Calculated properties

Ta3W3C4 (P3m1, trigonal)
functional: DFT (PBE)
cell volume: 247.7 Å³
number of atoms in the cell: 20

Li7Mg (Im-3m)
functional: PET-MAD-S 1.6 (machine-learned potential)
volume of the unit cell (16 atoms): 337.9 Å³

LaYO2 (R-3m, rhombohedral)
functional: HISS
conventional cell volume (hexagonal axes): 250.1 Å³
number of atoms in the cell: 12

ZnHF (F-43m, cubic)
functional: PET-OMat-S (machine-learned potential)
cell volume (12 atoms): 123.1 Å³

Au7Ga (Fm-3m, cubic)
functional: r2SCAN+SOC
unit-cell volume (Z = 4): 550.9 Å³

Ti4AlCO2 (P63/mmc, hexagonal)
functional: r2SCAN meta-GGA
unit cell volume: 183.4 Å³
number of atoms in the cell: 16

ScBiS (P4/nmm, tetragonal)
functional: DFT (PBEsol)
volume of the conventional unit cell: 137.5 Å³
number of atoms in the cell: 6

ZnSnO2 (P4mm)
functional: PBE+D3(BJ)
unit-cell volume (4 atoms): 66.77 Å³

CaHgC4 (P6/mmm, hexagonal)
functional: r2SCAN+rVV10
cell volume: 169.6 Å³
number of atoms in the cell: 12

Co3Si (Pm-3m, cubic)
functional: MACE-MPA-0 (machine-learned potential)
volume of the unit cell: 41.99 Å³
number of formula units Z: 1

RuIrCu4Al6 (P2/m, monoclinic)
functional: DFT-LDA
unit cell volume (Z = 1): 163.7 Å³

GeC (P-6m2, hexagonal)
functional: GFN1-xTB (tight binding)
volume of the unit cell: 22.66 Å³
number of atoms in the cell: 2

BiNiFeSbS2 (P21, monoclinic)
functional: r2SCAN+rVV10
unit cell volume (12 atoms): 218.0 Å³

ordered NaI0.5Cl0.5 (P3m1, trigonal)
functional: r2SCAN meta-GGA
unit-cell volume (8 atoms): 223.1 Å³

SnZn2S3 (I4/mmm)
functional: PET-MAD-S 1.6 (machine-learned potential)
unit cell volume: 227.9 Å³
number of formula units Z: 2

HgZn2Te3 (C2, monoclinic)
functional: DFT-LDA
cell volume V: 312.1 Å³
number of atoms in the cell: 12